First-principles data

## LaCu7O12 (Im-3), Pt substituting for Cu (6-fold site), 1 in 14
r2SCAN meta-GGA results
substitution energy E$_{sub}$: -0.54 eV

## In$_4$Zn (I4/mmm)
r2SCAN meta-GGA results
main component V$_{zz}$ of the EFG tensor at Zn: -0.68 ×10²¹ V/m²
η$_Q$(Zn): 0.00
Zn NQCC (absolute value): 2.00 MHz
Zn NQR frequency ν$_{NQR}$ (highest line): 0.599 MHz

## Rh$_5$Mg$_3$Si$_6$ (Pmmn)
r2SCAN meta-GGA results
imaginary part of the interband dielectric function at 0.5 eV: 72
imaginary part of the interband dielectric function at 0.75 eV: 51
imaginary part of the interband dielectric function at 1 eV: 35
imaginary part of the interband dielectric function at 1.25 eV: 30
imaginary part of the interband dielectric function at 1.5 eV: 23
imaginary part of the interband dielectric function at 2 eV: 15

## CuMn$_2$P$_3$O$_{12}$ (P$\bar{1}$)
r²SCAN+U and PBEsol+U results
wavenumber ν̃ of the most intense IR line: 974 1/cm
maximum IR mode intensity: 4172 km/mol
total IR intensity: 20965 km/mol
wavenumber of the highest-lying longitudinal polar phonon: 1246 1/cm